Compound  Symmetry  Theory  Remark  Result
SnInScF6  P3, #143  r2SCAN+rVV10  doubtful  unit cell volume (9 atoms) 149.0 Å³
CuSi2  I4/mcm, #140  PET-OMat-S (machine-learned potential)  -  unit cell volume (Z = 4) 168.4 Å³
NaC  Fm-3m  PET-OMat-S (machine-learned potential)  -  unit cell volume (Z = 4) 157.2 Å³; volume per atom 19.65 Å³
AlGaFe  I4mm, #107  r²SCAN  -  unit cell volume 77.52 Å³; number of formula units Z 2; volume per atom 12.92 Å³
InZn2Sb2  P-3m1, #164  SevenNet-0 (machine-learned potential)  -  unit cell volume (Z = 1) 137.0 Å³
PbAgLiF6  P312, #149  r2SCAN+SOC  -  unit cell volume (Z = 1) 127.1 Å³
Ni2BaCl6  P-1, #2  r2SCAN+U  -  unit cell volume 1997 Å³; number of formula units Z 8
honeycomb IrNa2O3  -  revPBE  -  unit cell volume 290.4 Å³; number of formula units Z 4; volume per atom 12.10 Å³